r2SCAN run on Ti2NbBi (space group P4/mmm) finished: quadrupole coupling size (Nb) = 101 MHz, highest NQR line (Nb) = 16.9 MHz, field gradient Vzz (Bi) = -5.31 ×10²¹ V/m², field gradient's asymmetry (Bi) = 0.00, quadrupole coupling size (Bi) = 54.2 MHz, highest NQR line (Bi) = 9.03 MHz
r2SCAN run on NiPtSc2 (space group P4/mmm, no. 123) finished: wavelength (dip in reflectance) = 440 nm, reflectance (dip in reflectance) = 28 %
r2SCAN run on AgPN2 (space group I-42d) finished: electron mass (in the ab plane) = 0.45 m_e, electron mass (along c) = 0.57 m_e
r2SCAN+rVV10 and r2SCAN run on CaSb2F12 (space group C2) finished: largest longitudinal e = 0.08 C/m², largest longitudinal d = 7.6 pC/N, largest shear d = 17.0 pC/N, size of hydrostatic d = 0.2 pC/N, largest longitudinal g = 192 mV m/N, largest thickness coupling k2 = 0.6 %